Computed values

When strontium magnesium silicide (Sr3Mg4Si4) (space group Immm) is calculated with DFT (r2SCAN), the bulk modulus K is 51 GPa.